Simulation summary

Y₆NiRu₅ (space group No. 71) was studied in r2SCAN, where its unit cell volume equals 467.0 Å³ and its number of atoms in the cell equals 24.
Y2TeS2 (space group Immm) was studied in r2SCAN, where its conventional cell volume (10 atoms) equals 303.1 Å³.
LaCu₂ (space group No. 141) was studied in PET-OMAD-S (machine-learned potential) (remark: doubtful: it relaxed to a cell whose proportions differ from the given one's by over 8%), where its volume of the unit cell (12 atoms) equals 243.2 Å³ and its volume per atom equals 20.26 Å³.
rock-salt InN (space group Fm-3m) was studied in PBEsol, where its volume of the unit cell equals 99.96 Å³ and its number of atoms in the cell equals 8.
Within rigid-ion Morse (force field), MgZn₂O₃ (space group No. 8) is found to have a conventional cell volume of 282.5 Å³, a number of atoms in the cell of 24 and a volume per atom of 11.77 Å³.
Within r2SCAN, Ca2FeAgO6 (space group R-3) is found to have a cell volume (hexagonal axes, Z = 3) of 342.3 Å³.
Within r2SCAN, Co₅Pt₆Si (space group No. 123) is found to have a unit cell volume of 161.6 Å³, a number of atoms in the cell of 12 and a volume per atom of 13.47 Å³.
NaLiMgS₂ (space group No. 156) was studied in r2SCAN, where its unit cell volume (Z = 1) equals 96.64 Å³ and its volume per atom equals 19.33 Å³.